{"compound": "PrBi₂O₄Cl", "space_group": "P4/mmm", "method": "r2SCAN+rVV10", "unit cell volume (8 atoms) [Å³]": 139.0}
{"compound": "Cu6S5Se", "space_group": "P3m1", "method": "GGA-PBEsol", "unit cell volume (Z = 1) [Å³]": 207.7}
{"compound": "corundum-type V2O3", "space_group": "R-3c", "method": "r2SCANh", "unit cell volume (hexagonal axes) [Å³]": 300.9, "number of formula units Z": 6}
{"compound": "LiY₃Zn₂", "space_group": "P-3m1", "method": "r²SCAN", "unit cell volume [Å³]": 280.7, "number of formula units Z": 2, "volume per atom [Å³]": 23.39}
{"compound": "KSbTe2", "space_group": "P4mm", "method": "r²SCAN", "unit cell volume [Å³]": 158.4, "number of atoms in the cell": 4}
{"compound": "Th3RuBe2Al3", "space_group": "P-62m", "method": "r²SCAN", "unit cell volume (Z = 1) [Å³]": 180.5}
{"compound": "Ca₂LaYGa₄Si₃Ge", "space_group": "Cm", "method": "GGA-PBEsol", "unit cell volume [Å³]": 505.1, "number of formula units Z": 2}
{"compound": "CuNi3Al4", "space_group": "P4/mmm", "method": "SevenNet-0 (machine-learned potential)", "unit cell volume (Z = 1) [Å³]": 99.32}
{"compound": "Mg5Ag4Al4", "space_group": "I4/m", "method": "r²SCAN", "unit cell volume (Z = 2) [Å³]": 488.8}
{"compound": "LuTaO₄", "space_group": "I4₁/a", "method": "HSE", "unit cell volume [Å³]": 287.9, "number of atoms in the cell": 24, "volume per atom [Å³]": 12.00}
{"compound": "Mg2GeO4", "space_group": "P-3m1", "method": "r²SCAN", "unit cell volume [Å³]": 153.1, "number of formula units Z": 2}
{"compound": "Hf2Mn5AlB2", "space_group": "P4/mbm", "method": "r²SCAN", "unit cell volume (Z = 2) [Å³]": 250.0}